First-principles data

With r²SCAN with HSE06 band edges, we obtain for N on Se's site in CuMg2GaSe4 [I-42m] (in the growth that favours it most) (remark: further charges may be stable) a formation energy (charge 0, Fermi level at VBM) of 2.58 eV and a formation energy (charge -1, Fermi level at VBM) of 3.26 eV.